crystal, symmetry, method, unit-cell volume [Å³], number of formula units Z, volume per atom [Å³]
Ga7AlP8, P3m1, PET-MAD-S 1.6+D3(BJ) (machine-learned potential), 319.9, 1, 19.99